Calculated properties

bilayer with BiI3 on top of phosphorene / HSE06 with r2SCAN's spin-orbit shift / computed lower sheet's gap 1.55 eV / computed upper sheet's gap 2.16 eV
PtTe2 on PtSeS / HSE06 with r2SCAN's spin-orbit shift (remark: unreliable, as it has next to no gap) / computed lower sheet's gap 2.11 eV / computed upper sheet's gap 0.646 eV